First-principles data

With r2SCAN+rVV10, we obtain for the As8Cs9I6Ta (1 1 1) surface (P4) (remark: perhaps lowered by a distortion) a surface energy σ of 0.2 J/m2.

Calculations on BaS2Y (R-3m) with r2SCAN+rVV10 yield an unscreened Drude ħω_p of 4.54 eV, an energy of the lowest-lying plasmon of 2.08 eV, an above-plasmon transparency window width of 1.58 eV, a plasmonic figure of merit −ε′/ε″ at 633 nm of 0.97, an absorptance averaged over the solar spectrum in the opaque limit of 45 % and a VLT (10 nm film) of 93 %.

Calculations on As on Ge's site next to Sn on Ge's site in diamond-cubic Ge (Fd-3m) with DFT-HSE06 yield a pair binding energy (E_F at the VBM, positive means attraction) of 0.12 eV, a pair binding energy (E_F at midgap, positive means attraction) of 0.12 eV, a pair binding energy (E_F at the CBM, positive means attraction) of 0.12 eV and a pair binding energy (neutral defects, positive means attraction) of 0.12 eV.

With DFT-HSE06, we obtain for a nitrogen substitutional on oxygen (N(O)) (next to 2 Ta) in Ba3NaO9Ta2 (P-3m1) (1 out of 18) a substitution energy of 4.3 eV.

With r2SCAN+rVV10 with HSE06 band edges, we obtain for the single-layer tin disulfide/scandium (0001) interface (remark: the sheet didn't stay whole; this method failed a lab check: a barrier's change between two contacts, against spectra) an n-type barrier height of 1.029 eV and a p-type barrier height of 1.435 eV.

Calculations on Ba2Se5TeZn (Cmc21) with r2SCAN+rVV10 shifted to the HSE06 gap yield a computed onset energy in excess of the band gap E_g of 0.57 eV, a direct absorption onset at α = 10 μm⁻¹ of 2.00 eV, an absorption coefficient at 589 nm from direct transitions of 18 per μm and an ideal solar cell efficiency for a 0.5 μm thick absorber with direct absorption only of 19.6 %.

Calculations on InN4PZn2 (I-4) with DFT-PBEsol yield a low-frequency dielectric constant of 11.

Calculations on AsBGe3Mn6Nb6Si (P3) with DFT-r2SCAN yield a formation energy from the elements of -0.5 eV atom⁻¹.

Calculations on AlLa2Pt2 (C2/c) with DFT-r2SCAN yield an elastic stiffness constant C46 of 1.8 GPa.

With r2SCAN+rVV10, we obtain for Dy4In3Se8Tl (P-6m2) a D_calc of 6.80 g/cm³ and an energy relative to competing phases of 30 meV atom⁻¹.

With r2SCAN+SOC, we obtain for a zirconium substitutional on vanadium (Zr(V)) in A15 IrV3 (1 out of 24) a substitution energy of 0.9 eV.

Calculations on Y4GeO8 (Pnma) (at 300 K) with DFT-r2SCAN yield a frequency ω at which the normalized cumulative κ_L reaches 50% of 72 cm^-1 and a frequency ω at which the normalized cumulative κ_L reaches 90% of 196 cm^-1.

With HSE06 + SOC, we obtain for valence-band holes in Li5NbO5 (C2/m) a Seebeck coefficient S at T = 600 K and doping concentration 1e+18 cm⁻³ of 802 uV/K, a Seebeck coefficient S at T = 600 K and doping concentration 1e+19 cm⁻³ of 604 uV/K, a Seebeck coefficient S at T = 600 K and doping concentration 1e+20 cm⁻³ of 406 uV/K and a Seebeck coefficient S at T = 600 K and doping concentration 1e+21 cm⁻³ of 214 uV/K.

Calculations on valence-band holes in zinc-blende CdS with r2SCAN + SOC yield a maximum PF/τ at 300 K of 17 ×10¹⁰ W/(m K² s), a maximum PF/τ at 600 K of 48 ×10¹⁰ W/(m K² s) and a maximum PF/τ at 900 K of 85 ×10¹⁰ W/(m K² s).

Calculations on a Na4OI2 (001)/gold(I) bromide (001) heterostructure with r2SCAN+rVV10 with HSE06 band edges yield a VBM of Na4OI2 relative to AuBr of 0.422 eV and a CBM of Na4OI2 relative to AuBr of 1.64 eV.

With r2SCAN+U+rVV10, we obtain for CdI2-type Cl2V a phonon contribution to the Helmholtz free energy (T = 50 K) of 38 meV atom⁻¹, a phonon contribution to the Helmholtz free energy (T = 100 K) of 35 meV atom⁻¹, a phonon contribution to the Helmholtz free energy (T = 200 K) of 20 meV atom⁻¹, a phonon contribution to the Helmholtz free energy (T = 298 K) of -5 meV atom⁻¹, a phonon contribution to the Helmholtz free energy (T = 600 K) of -124 meV atom⁻¹ and a phonon contribution to the Helmholtz free energy (T = 1000 K) of -340 meV atom⁻¹.